When ScCrC2 in P4/nmm is calculated with mBEEF, the unit cell volume (8 atoms) is 83.09 Å³.
We ran r2SCAN+rVV10 on C13H14O4 in P-1 and found that its unit-cell volume is 583.4 Å³, its number of atoms in the cell is 62 and its volume per atom is 9.410 Å³.